First-principles data

## Fd-3m ZnGa2O4(100) on Fm-3m AgCl(100)
r2SCAN+rVV10 with HSE06 band edges results
valence band lineup (film measured from the substrate): -1.78 eV

## AlSb(100) [F$\bar{4}$3m] on top of ZnAl$_{2}$Te$_{4}$(100) [I$\bar{4}$]
r2SCAN+rVV10 with HSE06 band edges results
valence band lineup (film measured from the substrate): 0.48 eV
conduction band lineup (film measured from the substrate): -0.17 eV

## Cu$_{3}$VS$_{4}$(100) [P$\bar{4}$3m] on top of WO$_{3}$(001) [P4/nmm]
r2SCAN+rVV10 with HSE06 band edges results
valence band lineup (film measured from the substrate): 1.37 eV
conduction band lineup (film measured from the substrate): 1.71 eV

## I-42d ZnSnAs2(101) on I-42d ZnSnP2(101), fit 3
r2SCAN+rVV10 results
remark: not checked against measurements
valence band lineup (film measured from the substrate): 0.38 eV
conduction band lineup (film measured from the substrate): -0.63 eV